Simulation summary

AuCl3 in P21/c
functional: RPBE
remark: it relaxed far from the starting structure
enthalpy of formation: -0.33 eV per atom
lab value: formation enthalpy -118 kJ/mol (298 K)

Mn(O2)F4 in P-1
functional: r2SCAN+rVV10
enthalpy of formation: -1.81 eV per atom

KNaFe2I8 in C2/m
functional: r2SCAN+U+rVV10
shortest Fe–I bond length: 2.54 Å
shortest Na–I bond length: 3.12 Å
shortest K–I bond length: 3.51 Å

Sr2ScIrO6 in C2/m
functional: r2SCAN
magnetization M: 0.20 Bohr magnetons per atom

wurtzite BeTe in P63mc, Ga on Be's site
functional: r2SCAN with HSE06 band edges
number of unpaired electrons in the +1 charge state: 0.00
number of unpaired electrons in the 0 charge state: 1
number of unpaired electrons in the -1 charge state: 0.00

Bi2Sn4Se7 in C2/m
functional: r2SCAN+rVV10
volume: 28.4 Å³/atom

alabandite (MnS)
functional: MS2
spin moment per Mn atom: 4.26 μ_B
lab value: ordered moment 5 μB (α, for Mn, 4.2 K)

Ca2ZnPN in P21/m
functional: HSE06 + spin-orbit coupling
S (undoped, 900 K): 519 μV/K

Fe5CoPt4 in Pmmm
functional: vdW-DF2
magnetization M: 1.60 Bohr magnetons per atom

I-42d AgAlS2(110) on P42/ncm AuI(001)
functional: r2SCAN+rVV10
ideal work of separation (W_sep): 0.18 J/m^2
shortest interatomic distance across the interface: 3.33 Å
interfacial dipole: 0.13 eV

C6H2ClN3O6 in P21/c
functional: r2SCAN+rVV10
shortest C–H bond length: 1.08 Å
shortest O–N bond length: 1.22 Å
dNN(C–C): 1.37 Å
shortest C–Cl bond length: 1.70 Å

CsLi2Bi in Pmmn
functional: r2SCAN
volume: 33.8 Å³/atom